Task: estimate the HSE06+D3 result for Ag2SnSeS2 [Cmc21].
Answer: magnetic moment per formula unit 0.00 μB

Q: What does r2SCAN+rVV10 give for La2C2Cl [C2/c]?
A: The magnetic moment is 0.00 μB per formula unit.

Q: What does r2SCAN meta-GGA give for KAsP2O7 [C2/c]?
A: The total magnetic moment is 0.00 μB per formula unit.

Q: What does r2SCAN+D4 give for Pt5Te6 [R-3m]?
A: The net moment is 0.00 μB per formula unit.